DFT results

formula, symmetry, theory, μ_net without 4f moments [μB per formula unit], non-4f contribution to the magnetisation [T], degree of spin polarisation at the Fermi energy in per cent (4f moments omitted)
PrNi4Cd, "F-43m, no. 216", r2SCAN meta-GGA, 0.75, 0.098, -47